{"compound": "Pd2PtAu6", "space_group": "C2/m, monoclinic", "method": "r2SCAN meta-GGA", "electrons per atom (filled shells, Pd 4d)": 9.4, "band centre from the Fermi level (filled shells, Pd 4d) [eV]": -2.03, "electrons per atom (filled shells, Pt 5d)": 9.2, "band centre from the Fermi level (filled shells, Pt 5d) [eV]": -2.33, "electrons per atom (filled shells, Au 5d)": 9.7, "band centre from the Fermi level (filled shells, Au 5d) [eV]": -4.08}
{"compound": "Zr2Nb3Ga4", "space_group": "P21/c, monoclinic", "method": "r2SCAN meta-GGA", "electrons per atom (filled shells, Ga 4p)": 2.3, "band centre from the Fermi level (filled shells, Ga 4p) [eV]": -2.29}
{"compound": "Ca3Rh2P3", "space_group": "Cmcm, orthorhombic", "method": "r2SCAN meta-GGA", "electrons per atom (filled shells, Rh 4d)": 8.5, "band centre from the Fermi level (filled shells, Rh 4d) [eV]": -3.13, "electrons per atom (filled shells, P 3p)": 4.2, "band centre from the Fermi level (filled shells, P 3p) [eV]": -3.61}
{"compound": "Pd2Au3In2", "space_group": "C2/m, monoclinic", "method": "r2SCAN meta-GGA", "electrons per atom (filled shells, In 5p)": 2.2, "band centre from the Fermi level (filled shells, In 5p) [eV]": -4.11}
{"compound": "Fe5Rh6Ge", "space_group": "P2/m, monoclinic", "method": "r2SCAN meta-GGA", "electrons per atom (filled shells, Fe 3d)": 6.4, "band centre from the Fermi level (filled shells, Fe 3d) [eV]": -3.87, "electrons per atom (filled shells, Rh 4d)": 8.4, "band centre from the Fermi level (filled shells, Rh 4d) [eV]": -3.15, "electrons per atom (filled shells, Ge 4s)": 1.4, "band centre from the Fermi level (filled shells, Ge 4s) [eV]": -10.10}
{"compound": "ordered Pd3Sn0.75Si0.25", "space_group": "P4/mmm, tetragonal", "method": "r2SCAN meta-GGA", "electrons per atom (filled shells, Si 3p)": 2.5, "band centre from the Fermi level (filled shells, Si 3p) [eV]": -4.47}
{"compound": "CuZnP4O12", "space_group": "C2/c, monoclinic", "method": "r2SCAN+U", "electrons per atom (filled shells, Cu 3d)": 9.1, "band centre from the valence band top (filled shells, Cu 3d) [eV]": -3.05, "electrons per atom (filled shells, Zn 3d)": 10, "band centre from the valence band top (filled shells, Zn 3d) [eV]": -3.48, "electrons per atom (filled shells, P 3p)": 1.1, "band centre from the valence band top (filled shells, P 3p) [eV]": -6.11}
{"compound": "CsRb2TeF", "space_group": "P4/mmm, tetragonal", "method": "r2SCAN+rVV10", "electrons per atom (filled shells, Te 5p)": 5.3, "band centre from the valence band top (filled shells, Te 5p) [eV]": -0.51, "electrons per atom (filled shells, F 2p)": 5.9, "band centre from the valence band top (filled shells, F 2p) [eV]": -4.16}
{"compound": "Ca3Pu2TaN6", "space_group": "C2/m, monoclinic", "method": "r2SCAN meta-GGA", "electrons per atom (filled shells, Pu 6d)": 1.6, "band centre from the Fermi level (filled shells, Pu 6d) [eV]": -3.94, "electrons per atom (filled shells, Pu 5f)": 5.1, "band centre from the Fermi level (filled shells, Pu 5f) [eV]": -1.48, "electrons per atom (filled shells, Ta 5d)": 2.7, "band centre from the Fermi level (filled shells, Ta 5d) [eV]": -4.24}
{"compound": "La4SiAs2S", "space_group": "P2/m, monoclinic", "method": "r2SCAN+rVV10", "electrons per atom (filled shells, La 5d)": 2.0, "electrons per atom (filled shells, La 4f)": 0.2, "band centre from the Fermi level (filled shells, La 4f) [eV]": -1.54, "electrons per atom (filled shells, Si 3p)": 3.1, "band centre from the Fermi level (filled shells, Si 3p) [eV]": -0.86, "electrons per atom (filled shells, As 4s)": 1.5}
{"compound": "TlPbMnCl6", "space_group": "P1, triclinic", "method": "r2SCAN+U+rVV10", "electrons per atom (filled shells, Mn 3d)": 5.1, "band centre from the valence band top (filled shells, Mn 3d) [eV]": -3.71, "electrons per atom (filled shells, Cl 3p)": 5.4, "band centre from the valence band top (filled shells, Cl 3p) [eV]": -2.02}
{"compound": "Bi2MgPtO6", "space_group": "P21/c, monoclinic", "method": "r2SCAN meta-GGA", "electrons per atom (filled shells, O 2p)": 5.0, "band centre from the valence band top (filled shells, O 2p) [eV]": -3.54}
{"compound": "NaLi5Cl6", "space_group": "C2/m, monoclinic", "method": "r2SCAN meta-GGA", "electrons per atom (filled shells, Cl 3p)": 5.8, "band centre from the valence band top (filled shells, Cl 3p) [eV]": -1.17}
{"compound": "C13H19Cl2NO", "space_group": "P-1, triclinic", "method": "r2SCAN+rVV10", "electrons per atom (filled shells, C 2p)": 2.9, "band centre from the valence band top (filled shells, C 2p) [eV]": -4.54, "electrons per atom (filled shells, H 1s)": 0.7, "band centre from the valence band top (filled shells, H 1s) [eV]": -4.85, "electrons per atom (filled shells, O 2p)": 4.6, "band centre from the valence band top (filled shells, O 2p) [eV]": -3.30}
{"compound": "SmRh2B2C", "space_group": "I4/mmm", "method": "r2SCAN meta-GGA", "electrons per atom (filled shells, C 2p)": 3.3, "band centre from the Fermi level (filled shells, C 2p) [eV]": -4.19}
{"compound": "MgPd4In3", "space_group": "I4/mmm, tetragonal", "method": "r2SCAN meta-GGA", "electrons per atom (filled shells, Pd 4d)": 9.4, "band centre from the Fermi level (filled shells, Pd 4d) [eV]": -3.27, "electrons per atom (filled shells, In 5s)": 1.1, "band centre from the Fermi level (filled shells, In 5s) [eV]": -6.64, "electrons per atom (filled shells, In 5p)": 2.2, "band centre from the Fermi level (filled shells, In 5p) [eV]": -3.63}
{"compound": "Ba3YIn4", "space_group": "P4/mmm, tetragonal", "method": "r2SCAN meta-GGA", "electrons per atom (filled shells, Ba 5p)": 5.9, "band centre from the Fermi level (filled shells, Ba 5p) [eV]": -14.07, "electrons per atom (filled shells, Y 4d)": 2.0, "band centre from the Fermi level (filled shells, Y 4d) [eV]": -1.89, "electrons per atom (filled shells, In 5s)": 1.5, "band centre from the Fermi level (filled shells, In 5s) [eV]": -5.11}
{"compound": "LaMgIn2", "space_group": "Fm-3m, cubic", "method": "r2SCAN meta-GGA", "electrons per atom (filled shells, In 5p)": 2.2, "band centre from the Fermi level (filled shells, In 5p) [eV]": -2.23}
{"compound": "K2AgNbS4", "space_group": "Fddd, orthorhombic", "method": "r2SCAN+rVV10", "electrons per atom (filled shells, K 3p)": 6.0, "band centre from the valence band top (filled shells, K 3p) [eV]": -13.22, "electrons per atom (filled shells, Ag 4d)": 9.8, "band centre from the valence band top (filled shells, Ag 4d) [eV]": -3.51, "electrons per atom (filled shells, Nb 4d)": 4.0, "electrons per atom (filled shells, S 3p)": 4.7}
{"compound": "Hf2Zr3Ga3", "space_group": "P63/mcm", "method": "r2SCAN meta-GGA", "electrons per atom (filled shells, Ga 4p)": 2.5, "band centre from the Fermi level (filled shells, Ga 4p) [eV]": -1.88}
{"compound": "tetragonal GeP", "method": "r2SCAN meta-GGA", "electrons per atom (filled shells, Ge 4s)": 1.5, "band centre from the Fermi level (filled shells, Ge 4s) [eV]": -8.57, "electrons per atom (filled shells, Ge 4p)": 2.4, "electrons per atom (filled shells, P 3p)": 3.5, "band centre from the Fermi level (filled shells, P 3p) [eV]": -4.17}
{"compound": "C2H10N2OS3W", "space_group": "P21/c, monoclinic", "method": "r2SCAN+rVV10", "electrons per atom (filled shells, N 2p)": 3.9, "band centre from the valence band top (filled shells, N 2p) [eV]": -8.15, "electrons per atom (filled shells, H 1s)": 0.6, "band centre from the valence band top (filled shells, H 1s) [eV]": -7.06, "electrons per atom (filled shells, W 5d)": 4.2, "band centre from the valence band top (filled shells, W 5d) [eV]": -3.25}
{"compound": "In2UTe3", "space_group": "C2/m, monoclinic", "method": "r2SCAN+rVV10", "electrons per atom (filled shells, Te 5s)": 1.7, "band centre from the Fermi level (filled shells, Te 5s) [eV]": -11.04, "electrons per atom (filled shells, Te 5p)": 4.3, "band centre from the Fermi level (filled shells, Te 5p) [eV]": -2.65}
{"compound": "CaRh4Ga2Si", "space_group": "R-3m, rhombohedral", "method": "r2SCAN meta-GGA", "electrons per atom (filled shells, Si 3p)": 2.5, "band centre from the Fermi level (filled shells, Si 3p) [eV]": -4.89}